Calculated properties

monoclinic TiCuLa$_2$O$_6$ [P2$_1$/c] was studied in DFT (r2SCAN), where its electron density of states mass equals 4.0 m_e, its effective density of conduction states at 300 K equals 2e+20 per cm³, its distance to the next conduction band of its spin equals 0.00 eV, its hole mass equals 1.3 m_e, its hole density of states mass equals 2.7 m_e and its effective density of valence states at 300 K equals 1.1e+20 per cm³.